DFT results

Calculations on CaRuN3 (space group Cmcm) with r2SCAN meta-GGA yield a unit cell volume of 273.1 Å³ and a number of formula units Z of 4.

With r2SCAN meta-GGA, we obtain for tetragonal YPd5Sn (space group P4/mmm) a unit cell volume of 125.9 Å³ and a number of formula units Z of 1.

Calculations on rhombohedral Ge3Si4 (space group R-3m) with DFT (PBEsol) yield a cell volume (hexagonal axes, Z = 6) of 885.4 Å³.

With PET-OMat-S (machine-learned potential), we obtain for Hf3ZrS8 (space group P2/m) a unit cell volume (12 atoms) of 268.8 Å³ and a volume per atom of 22.40 Å³.